formula & symmetry & functional & result \\
\hline
AgSnSb & F-43m & r2SCAN+rVV10 & cell volume V 310.3 Å³; number of formula units Z 4; volume per atom 25.86 Å³ \\
MgBi2HfO6 & R3 & SevenNet-0 (machine-learned potential) & cell volume V (hexagonal axes) 413.2 Å³; number of formula units Z 3 \\
MgCdSe2 & P-4m2 & MACE-MPA-0+D3(BJ) (machine-learned potential) & cell volume V 109.7 Å³; number of formula units Z 1 \\
Bi1 In4 P3 & I4mm & DFT-PBEsol & conventional cell volume 383.9 Å³; number of formula units Z 2 \\
Cd4 Se5 Zn1 & Imm2 & DFT-PBE & cell volume V (20 atoms) 567.9 Å³ \\
zirconium triselenide (ZrSe$_{3}$) & P2$_{1}$/m & r2SCAN+D3(BJ) & cell volume V 191.6 Å³; number of atoms in the cell 8 \\
LiBiZr2O6 & P4/mmm & MACE-MPA-0 (machine-learned potential) & unit cell volume (10 atoms) 143.8 Å³ \\
Hg2 S1 Se1 & R3m & DFT-PBE & unit cell volume (hexagonal axes, 12 atoms) 346.9 Å³ \\
copper(I) tetrabromoaluminate (CuAlBr$_{4}$) & I-4 & AM05 & volume of the unit cell 361.5 Å³; number of formula units Z 2 \\
Hg3 O12 Sr1 Ti4 & R3 & r2SCANh & unit cell volume (hexagonal axes, 60 atoms) 686.4 Å³ \\
La3 N2 Sn1 & I4/mmm & SOGGA11 & volume of the conventional unit cell (12 atoms) 286.5 Å³; volume per atom 23.87 Å³ \\
RuAl2 & Fddd & DFT-PBE & volume of the unit cell (Z = 8) 337.9 Å³ \\